With r²SCAN, we obtain for orthorhombic lanthanum gold silicide LaAuSi2 (Cmcm) a states at the Fermi level per eV per atom of its element (La 5d) of 0.30, a states at the Fermi level per eV per atom of its element (La 4f) of 0.093, a states at the Fermi level per eV per atom of its element (Au 5d) of 0.083 and a states at the Fermi level per eV per atom of its element (Si 3p) of 0.20.